Computed values

tetragonal RuO2(110) on a hexagonal MgB2(10-11) substrate by r2SCAN+rVV10 → separation work 3.09 J/m^2, closest atomic contact across the interface 1.41 Å, contact potential difference (CPD) 1.90 eV
orthorhombic YSi(010) on an orthorhombic Cu2CdSiS4(010) substrate by r2SCAN+rVV10 (remark: this method failed a lab check: work of separation) → separation work 1.25 J/m^2
cubic BaSnO3(100) on a rhombohedral Ba3V2O8(0001) substrate by r2SCAN+rVV10 → separation work 0.91 J/m^2, closest atomic contact across the interface 2.11 Å, interfacial dipole 2.38 eV
tetragonal MoO2(100) on a rhombohedral Cr2O3(01-12) substrate by r2SCAN+rVV10 (remark: this method failed a lab check: work of separation) → separation work 2.43 J/m^2
tetragonal Cu2ZnSiTe4(001) on an orthorhombic Al4CO4(010) substrate by r2SCAN+rVV10 → separation work 0.491 J/m^2, closest atomic contact across the interface 1.96 Å, interfacial dipole 0.624 eV
Ca(001) in contact with TiC(001) by r2SCAN+rVV10 → ideal work of separation (W_sep) 1.47 J/m^2, metal–substrate work of adhesion Wa (not exceeding 2σ_metal) 1.10 J/m^2, Young contact angle θY 0 °, interfacial separation 2.41 Å
Pnma SrTa2O6(100) on P21/m ZrSe3(001) by r2SCAN+rVV10 → separation work 0.375 J/m^2, closest atomic contact across the interface 3.15 Å, interfacial dipole -0.170 eV
Fm-3m ZrO2(110) on Cmc21 BaMgF4(010) by r2SCAN+rVV10 → separation work 0.90 J/m^2, closest atomic contact across the interface 2.22 Å, interfacial dipole -0.01 eV
Pb(001) in contact with Sr-terminated SrMoO3(001) by r2SCAN+rVV10 → ideal work of separation (W_sep) 0.69 J/m^2, metal–substrate work of adhesion Wa (not exceeding 2σ_metal) 0.69 J/m^2, Young contact angle θY 62 °
F-43m GaP(110) on R-3c LaAlO3(10-14) by r2SCAN+rVV10 → separation work 1.58 J/m^2, closest atomic contact across the interface 1.95 Å, interfacial dipole 1.70 eV
cubic La(100) on a monoclinic HfTe3(001) substrate by r2SCAN+rVV10 → separation work 1.82 J/m^2, closest atomic contact across the interface 3.12 Å, contact potential difference (CPD) -2.14 eV
cubic ZrRh3(110) on a cubic AlAs(110) substrate by r2SCAN+rVV10 (remark: this method failed a lab check: work of separation) → separation work 3.30 J/m^2